First-principles data

r2SCAN meta-GGA gives NiLa₄Ge₂ (P2₁/m) a calculated band gap of 0.00 eV.